Computed values

Within DFT (r2SCAN), La3ZrIn12 (space group P4/mmm) is found to have a resistivity times mean free path along worst axis of 23.8 ×10⁻¹⁶ Ω m².
Fr2H2Po (space group C2/c) was studied in hybrid DFT (HSE06), where its calculated band gap equals 2.65 eV.
AgBr8KLa2 (space group P2/m) was studied in r2SCAN+rVV10, where its energy above hull equals 109 meV/atom, its cohesive energy equals 3.87 eV/atom and its density equals 4.16 g/cm³.
A sheet of As2OS2 (space group P1) (2 layers) was studied in r2SCAN+D3(BJ), where its cleavage energy equals 0.34 J/m².
Within DFT (r2SCAN), Ca2Ga4Ir3Pd (space group P-4m2) is found to have a colour CIELAB (L*) of 83, a colour CIELAB (a*) of 0.00, a colour CIELAB (b*) of 4 and a colour CIELAB (C*) of 4.
Within DFT (PBEsol), the (100) facet of B2Ba2CoO6 (space group C2/m) (4.2 Å film) (remark: not the ground state) is found to have a surface electron affinity of 2.34 eV.
As3Cd2I (space group C2/c) (at 600 K) was studied in r2SCAN+rVV10, where its lattice thermal conductivity within one 100 nm grain (a) equals 0.68 W/(m K), its lattice thermal conductivity within one 100 nm grain (b) equals 0.64 W/(m K) and its lattice thermal conductivity within one 100 nm grain (c) equals 0.56 W/(m K).
Within DFT (r2SCAN), the (211) facet of bcc vanadium is found to have a surface energy of 2.97 J/m². Experimentally, V (bcc, Im-3m) has a mean surface energy of 2.5 J/m².